Crystal  Symmetry  Case  Method  Remark  Result
orthorhombic Ca3MgO4  Pmmm, No. 47  (010) face, terminated by Ca2O2 over CaMgO2, from the bulk band edges  r²SCAN  -  surface electron affinity -0.6 eV
monoclinic BaMgAg2Au3  C2, No. 5  -  GGA-PBEsol  -  volume 21 Å³/atom
trigonal PdRuF6  P-31c, No. 163  -  r²SCAN  -  hole mass (in the ab plane) 8.8 m_e; hole mass (along c) 2.7 m_e
WMo2Ru5  Fmm2  neutral Mo-on-W antisite, 32-atom cell, from the pure elements  r2SCAN+SOC  doubtful: it includes the strain energy of another functional's geometry  defect formation energy 0.0 eV
BaIn2O4  Fd-3m  ion: H, by: interstitial, directions: 3  HSE06 (on a learned potential's structures, which DFT didn't relax again where its forces were small, with any size correction from that potential's own relaxations, and in HSE06's lattice)  -  migration barrier for interstitial H in all three directions, by HSE06 0.52 eV
HfSnSi2O7  C2  N on O's site, site 2b at 0 0.63 0.5  DD-RSH-CAM  -  transition level above valence band (+1/-1) 2.05 eV; transition level below conduction band (+1/-1) 3.13 eV
orthorhombic FeAs4  C2221, No. 20  silicon substituting for arsenic, crystallographic site 8c, frac. coords. [0.22, 0.48, 0.7]  r2SCAN with HSE06 band edges  -  transition level above valence band (0/-1) 0.02 eV; transition level below conduction band (0/-1) 1.48 eV
LaSc4  I4/m  -  r²SCAN  -  mean Bader charge (La) -0.18 e